Computed values

Crystal	Symmetry	Functional	Result
PtNi₄	No. 12	DFT (PBEsol)	unit-cell volume 114.5 Å³; number of formula units Z 2
Nb₆C	No. 162	HSEsol	unit-cell volume 114.6 Å³; number of formula units Z 1
BaLaRe₂N₆	No. 123	DFT (r2SCAN)	unit-cell volume (10 atoms) 125.3 Å³; volume per atom 12.53 Å³
platinum	No. 225	WC	unit-cell volume (4 atoms) 60.80 Å³
Hf4RuAg3	P4/mmm	revTPSS	unit-cell volume (Z = 1) 147.1 Å³
Nb₂Cr₂C₃	No. 12	DFT (PBEsol)	unit-cell volume 150.1 Å³; number of formula units Z 2
15R-silicon carbide	No. 160	r2SCAN+D3(BJ)	unit-cell volume (hexagonal axes) 307.0 Å³; number of atoms in the cell 30
AlB2-type chromium diboride	-	DFT (PBEsol)	unit-cell volume 22.29 Å³; number of formula units Z 1
Zr₃Co₂Ga₃	No. 189	DFT (r2SCAN)	unit-cell volume (Z = 1) 133.1 Å³
Ti₃SnC	No. 221	DFT (r2SCAN)	unit-cell volume (5 atoms) 75.67 Å³; volume per atom 15.13 Å³
La₅CuTi₃O₁₅	No. 158	r2SCAN+U	unit-cell volume 586.1 Å³; number of atoms in the cell 48; volume per atom 12.21 Å³
Sc₆SnPbS	No. 156	SOGGA	unit-cell volume 192.1 Å³; number of formula units Z 1
Ba₂GaSbO₆	No. 225	hybrid DFT (HSE06)	unit-cell volume (Z = 4) 521.4 Å³
cubic titanium carbide	-	DFT (PBEsol)	unit-cell volume 79.52 Å³; number of atoms in the cell 8
YMgPd₄In₂	No. 166	DFT (r2SCAN)	unit-cell volume (hexagonal axes) 431.0 Å³; number of atoms in the cell 24
RbBiGeS₄	No. 14	AM05	unit-cell volume (28 atoms) 782.9 Å³
WC-type niobium nitride	-	SevenNet-l3i5 (machine-learned potential)	unit-cell volume 22.22 Å³; number of formula units Z 1; volume per atom 11.11 Å³
Zr₆Sb₂As	No. 189	DFT (r2SCAN)	unit-cell volume (9 atoms) 195.8 Å³
AlB₄N₃P₂	No. 42	r2SCAN+rVV10	unit-cell volume (40 atoms) 529.5 Å³
Sc₂GaAs	No. 63	DFT (r2SCAN)	unit-cell volume (16 atoms) 326.1 Å³; volume per atom 20.38 Å³
Zr₆TiVN₂	No. 8	PET-OMat-S (machine-learned potential)	unit-cell volume (Z = 2) 359.2 Å³; volume per atom 17.96 Å³
Lu₃AlO₆	No. 206	DFT (r2SCAN)	unit-cell volume (80 atoms) 1001 Å³; volume per atom 12.51 Å³
Fe₃Pd	No. 164	EAM (force field)	unit-cell volume 204.5 Å³; number of formula units Z 4; volume per atom 12.78 Å³
RbHSeO4	P212121	r2SCAN+rVV10	unit-cell volume (Z = 4) 430.1 Å³